- Sc3Zn7Ga2 [No. 12]: DFT-r2SCAN unit cell volume 393.5 Å³, number of formula units Z 2, volume per atom 16.40 Å³
- Lu2AlGaC2 [Pm]: DFT-HSE06 unit cell volume 91.91 Å³, number of formula units Z 1
- Ga4Al2NAs5 [No. 156]: GFN1-xTB (tight binding) conventional cell volume 256.1 Å³, number of atoms in the cell 12
- SrZnSi [P63/mmc]: r2SCAN+rVV10 unit cell volume 141.7 Å³, number of formula units Z 2
- Hf3Ru4In [No. 12]: PET-OMat-S (machine-learned potential) volume of the unit cell 270.4 Å³, number of atoms in the cell 16
- CuAgBi [P63mc]: DFT-r2SCAN unit cell volume 127.0 Å³, number of atoms in the cell 6
- Ir2ZnGa [No. 225]: MS0 conventional cell volume (16 atoms) 213.2 Å³
- Ta2WNb2 [No. 107]: DFT-PBEsol volume of the conventional unit cell (Z = 2) 171.3 Å³, volume per atom 17.13 Å³
- BiPa4Te3 [No. 229]: DFT-PBEsol unit cell volume 403.0 Å³, number of atoms in the cell 16
- ZrGeH3 [No. 63]: PET-OMat-S (machine-learned potential) unit-cell volume (20 atoms) 207.9 Å³
- MgYPd4Pb2 [C2/m]: SevenNet-0 (machine-learned potential) cell volume V 314.0 Å³, number of formula units Z 2
- Na7Ge2SbO10 [No. 12]: DFT-r2SCAN unit cell volume 437.2 Å³, number of formula units Z 2
- Fe2CrGe [No. 216]: DFT-r2SCAN cell volume (Z = 4) 200.2 Å³
- BiMgSbO6 [No. 102]: DFT-HSE06 unit-cell volume (18 atoms) 213.1 Å³, volume per atom 11.84 Å³
- TiNbMo2N4 [P-6m2]: DFT-r2SCAN unit-cell volume 80.98 Å³, number of formula units Z 1, volume per atom 10.12 Å³
- InGaS2 [P-6m2]: PBEsol+D3 cell volume V 184.3 Å³, number of formula units Z 2
- Ca2CoTcO5 [Pnma]: DFT-r2SCAN unit-cell volume (36 atoms) 453.2 Å³, volume per atom 12.59 Å³
- Ni2AuPb [Fm-3m]: MACE-MPA-0 (machine-learned potential) unit-cell volume (16 atoms) 252.0 Å³
- BaYZnAg3 [No. 9]: PET-OMat-S (machine-learned potential) unit cell volume (24 atoms) 618.9 Å³
- Pb3CdTe4 [No. 166]: DFT-HSE06 cell volume V (hexagonal axes, 24 atoms) 788.1 Å³
- YHf2Al4 [No. 139]: SOGGA cell volume V 275.4 Å³, number of formula units Z 2, volume per atom 19.67 Å³
- Rb2MnF4 [I4/mmm]: r2SCAN+U cell volume (Z = 2) 248.5 Å³
- NaLuS2 [No. 166]: vdW-DF2 unit-cell volume (hexagonal axes) 277.6 Å³, number of atoms in the cell 12
- Ba3Ga3Si2SbO14 [No. 150]: DFT-HSE06 volume of the unit cell (23 atoms) 326.3 Å³
- Sr2Cu2CoO2Se2 [No. 139]: SevenNet-0 (machine-learned potential) unit cell volume 308.6 Å³, number of atoms in the cell 18
- SrNiIn [Pnma]: DFT-r2SCAN cell volume V (12 atoms) 278.9 Å³
- TaCu3 [P4/mmm]: DFT-r2SCAN volume of the conventional unit cell 53.95 Å³, number of formula units Z 1
- BaSrPtZn [No. 160]: DFT-HSE06 unit cell volume (hexagonal axes) 430.2 Å³, number of atoms in the cell 12
- CsTlSnCl6 [F-43m]: DFT (LDA) unit cell volume (36 atoms) 913.6 Å³
- ScNiIn [No. 51]: DFT-r2SCAN unit cell volume (18 atoms) 319.7 Å³, volume per atom 17.76 Å³
- ZnN2H4Te [No. 4]: DFT-PBEsol cell volume V 205.2 Å³, number of formula units Z 2
- SiSn [No. 166]: GFN1-xTB (tight binding) volume of the unit cell (hexagonal axes) 657.8 Å³, number of formula units Z 12, volume per atom 27.41 Å³